Calculated properties

| compound | symmetry | method | total magnetic moment per formula unit [μB] |
|---|---|---|---|
| magnesium thiogallate (MgGa2S4) | P-3m1, No. 164 | HSE06+D3 | 0.00 |
| Ce3B12N2 | I4/mmm, No. 139 | r²SCAN | 2.75 |
| Mo2O4F | C2/c | r²SCAN+U | 0.00 |
| Ni2FeSi | P4/mmm, No. 123 | r²SCAN | 0.00 |
| Pt9Al | P-62m, No. 189 | r²SCAN | 0.00 |
| PdMo2O7 | P1, No. 1 | HSE | 0.00 |
| Fe5Ga | Cmmm, No. 65 | HSE | 14.24 |
| TeOBrCl3 | P1 | optB86b-vdW | 0.00 |